DFT results

Task: estimate the r²SCAN+rVV10 result for PbGa7O9F7 [P2, #3].
Answer: unit cell volume (Z = 1) 264.2 Å³

Q: What does SevenNet-0 (machine-learned potential) give for L12 NiPd3?
A: The unit cell volume (Z = 1) is 57.58 Å³ and the volume per atom is 14.39 Å³.

Task: estimate the SevenNet-0 (machine-learned potential) result for Mg2AsBr [R-3m].
Answer: unit cell volume (hexagonal axes, Z = 3) 277.7 Å³

Task: estimate the GGA-PBE result for Ga2PSb [R3m, #160].
Answer: unit cell volume (hexagonal axes) 303.5 Å³, number of formula units Z 3 and volume per atom 25.29 Å³

Task: estimate the r²SCAN result for NiRh2O6 [P42/mnm, #136].
Answer: unit cell volume (18 atoms) 178.4 Å³

Task: estimate the MACE-MPA-0 (machine-learned potential) result for LiHfRhSn [F-43m].
Answer: unit cell volume 263.9 Å³ and number of formula units Z 4

Q: What does r²SCAN give for Sc12Co6Pd [Im-3, #204]?
A: The unit cell volume (Z = 2) is 706.0 Å³ and the volume per atom is 18.58 Å³.

Q: What does r²SCAN+U give for NaBaNpCl6 [P-31c, #163]?
A: The unit cell volume (Z = 2) is 586.4 Å³ and the volume per atom is 32.58 Å³.

Q: What does r²SCAN give for Sr2Pr2O5 [R-3m, #166]?
A: The unit cell volume (hexagonal axes) is 450.9 Å³ and the number of formula units Z is 3.

Q: What does PET-OMAD-S (machine-learned potential) give for Hf2Zr3TaN6 [P3m1, #156]?
A: The unit cell volume is 136.3 Å³ and the number of formula units Z is 1.

Q: What does PET-MAD-S 1.6 (machine-learned potential) give for InGa3As4 [P-43m, #215]?
A: The unit cell volume is 193.7 Å³, the number of formula units Z is 1 and the volume per atom is 24.21 Å³.

Task: estimate the r²SCAN+rVV10 result for SrZn2Sb2 [C2/m, #12].
Answer: unit cell volume 259.8 Å³ and number of formula units Z 2

Task: estimate the GGA-PBEsol result for Fe4Co3 [I4/mmm, #139].
Answer: unit cell volume 154.3 Å³ and number of atoms in the cell 14

Task: estimate the r²SCAN result for Ta3FeRu2 [Cmmm, #65].
Answer: unit cell volume (Z = 4) 368.4 Å³ and volume per atom 15.35 Å³

Q: What does r²SCAN give for YNiSi2 [R-3m, #166]?
A: The unit cell volume (hexagonal axes, 12 atoms) is 197.2 Å³.

Task: estimate the r²SCAN result for Ce2O2(CN2) [P63/mmc, #194].
Answer: unit cell volume (14 atoms) 224.4 Å³ and volume per atom 16.03 Å³